Ca2Ta2O7 (calcium tantalum oxide) (P21) was studied in r²SCAN shifted to the HSE06 gap, where its refractive index n (λ → ∞) equals 2.01, its clamped-ion dielectric permittivity ε(∞) equals 4.03, its refractive index at 589 nm equals 2.05, its long-wavelength birefringence equals 0.056, its optical birefringence at 589 nm equals 0.060 and its V-number equals 35.
Within r²SCAN+rVV10, Bi2Se2S (R-3m) (remark: without LO-TO splitting) is found to have a highest phonon wavenumber at q = 0 (without LO–TO splitting) of 224 cm^-1.
Within HSE06, ScZn3P3 (scandium zinc phosphide) (P63/mmc) is found to have a clamped-ion dielectric permittivity ε(∞) of 11.9, a n of 3.44, an optical birefringence of 0.010, a below-gap reflectance of 0.302 and an α_el of 23.9 Å³ per formula unit.
Y0.5Bi0.5InO3/Ca0.5Pb0.5ZrO3 on Ca0.5Pb0.5ZrO3(001) was studied in a dielectric-dependent hybrid + SOC, where its hole barrier from the first layer into the second layer equals -0.219 eV, its calculated band gap of the first layer equals 4.181 eV and its calculated band gap of the second layer equals 4.344 eV.
Sr2CaO3 (strontium calcium oxide) (Fddd) was studied in r2SCAN, where its Fröhlich electron-phonon coupling parameter for holes equals 4.25, its hole polaron stabilization energy equals 274 meV, its polaron-renormalized hole effective mass equals 4.7 m_e and its mean LO phonon frequency ω_LO equals 61 meV.
Within r²SCAN+rVV10, C8H17N3O4 (P21) is found to have an energy above the hull (EAH) of 160 meV/atom, an energy of cohesion of 4.36 eV atom⁻¹ and a mass per unit volume of 1.37 g/cm^3.
the Pt-Al compound Pt2Al (Pnma) (temp. 300 K) was studied in r2SCAN, where its cubic force at classical thermal amplitudes (% of harmonic) equals 19, its percent of heat-carrying phonon scattering due to four-phonon processes equals 10 and its wave-like tunneling share of κ_L in percent equals 7.
BaPd4Al8 (I4/mmm) was studied in r2SCAN, where its closest Pd–Al contact distance equals 2.64 Å, its minimum Al–Al interatomic distance equals 2.66 Å and its closest Ba–Al contact distance equals 3.18 Å.
Within r2SCAN, Cs3B12H12At (R-3m) is found to have an energy separation between the two highest valence bands of 0.00 eV.
Within r²SCAN+rVV10, the Sr-Au-Bi compound Sr3Au4Bi4 (Immm) is found to have an intensity reflection coefficient at 450 nm of 46 %, an intensity reflection coefficient at 550 nm of 46 %, an intensity reflection coefficient at 633 nm of 44 % and an intensity reflection coefficient at 650 nm of 44 %.
Within r2SCAN, Hf2TiN (hafnium titanium nitride) (P63/mmc) is found to have a mass per unit volume of 10.76 g/cm^3, an energy relative to competing phases of 146 meV/atom, an energy of cohesion of 6.49 eV atom⁻¹ and a DOS at E_F of 0.83 per eV per atom.
BaAu2P4 (I4/mmm) was studied in HSE06 (remark: without LO-TO splitting), where its highest phonon wavenumber at q = 0 (without LO–TO splitting) equals 455 cm^-1.
K2PtS2 (potassium platinum sulfide) (Immm) was studied in r2SCAN, where its average phonon frequency of the K atoms equals 117 cm^-1, its average phonon frequency of the Pt atoms equals 116 cm^-1 and its average phonon frequency of the S atoms equals 246 cm^-1.
Within r²SCAN with HSE06 band edges, interstitial O in LaY3O6 (C2) (in the growth that favours it most) (remark: further charges may be stable) is found to have a defect formation enthalpy with the Fermi energy at midgap of 0.08 eV.
Within r2SCAN, Sr2Pt4Al3Si (strontium platinum aluminum silicide) (P-4m2) is found to have a ρλ along the worst axis of 34.8 ×10⁻¹⁶ Ω m².
HfZr5N4 (hafnium zirconium nitride) (C2/m) was studied in r2SCAN, where its real permittivity ε′ at 633 nm equals 0.72 and its ε_2 at 633 nm equals 20.
Rb2SrMgH6 (rubidium strontium magnesium hydride) (Fm-3m) was studied in r2SCAN, where its mean net atomic charge of Rb from Bader analysis equals 0.79 e, its mean net atomic charge of Sr from Bader analysis equals 1.50 e, its mean net atomic charge of Mg from Bader analysis equals 1.67 e and its mean net atomic charge of H from Bader analysis equals -0.79 e.
Sodium replacing potassium in antifluorite K2Te (in the growth environment that most promotes this defect) was studied in r²SCAN+rVV10 with HSE06 band edges, where its energy of formation for net charge 0 with the electron chemical potential at the VBM equals 0.29 eV.
the La-Ni-Ga compound La2NiGa (P21/m) was studied in r2SCAN, where its modulus of rigidity equals 17 GPa and its Young modulus equals 47 GPa.
Within r²SCAN+rVV10, CeRb2Br4Cl2 (C2/m) is found to have a principal EFG component V_zz at the Rb site of -1.49 ×10²¹ V/m², an EFG asymmetry (Rb) of 0.03, a modulus of the rubidium nuclear quadrupole coupling e²Qq/h of 4.80 MHz, a highest Rb NQR frequency of 2.40 MHz, a principal EFG component V_zz at the Ce site of -6.86 ×10²¹ V/m² and an EFG asymmetry (Ce) of 0.10.
a Re3Ba/HfO2 gate stack was studied in r²SCAN with HSE06 band edges (remark: a learned potential made the glass; doubtful), where its E_F − E_v at the interface equals 4.53 eV.
AgSb3O6 (P2/m) was studied in PBEsol (remark: without LO-TO splitting), where its highest phonon wavenumber at q = 0 (without LO–TO splitting) equals 625 cm^-1.
Within r²SCAN+rVV10, Au4S (gold sulfide) (P21/c) is found to have an atomic volume of 18.4 A^3/atom.
Within r2SCAN, U2Mo3Si4 (uranium molybdenum silicide) (P21/c) is found to have an elastic stiffness constant C44 of 90.8 GPa, an elastic stiffness constant C55 of 96.9 GPa, an elastic stiffness constant C66 of 117 GPa, an elastic stiffness constant C15 of -17.1 GPa, an elastic stiffness constant C25 of -3.4 GPa and an elastic stiffness constant C35 of 13.7 GPa.